Pd3Au2Cd (space group P4/nmm) by r2SCAN → magnetic moment 0.00 μ_B/atom
In₂SbTe (space group #123) by r2SCAN+rVV10 → magnetic moment 0.00 μ_B/atom
Rh₃Sn (space group #139) by r2SCAN → magnetic moment 0.22 μ_B/atom
FeRh₂In (space group #123), uniaxial strain ε = -3% along [100] by PBEsol → magnetic moment 1.06 μ_B/atom
TiMoPt₂ (space group #51) by r2SCAN → magnetic moment 0.00 μ_B/atom
TlFeCr2O8 (space group C2/m) by r2SCAN+U → magnetic moment 0.00 μ_B/atom
Rb₂EuI₄ (space group #55) by r2SCAN+rVV10 → magnetic moment 1.00 μ_B/atom
ScInGa2N4 (space group Pc) by r2SCAN → magnetic moment 0.00 μ_B/atom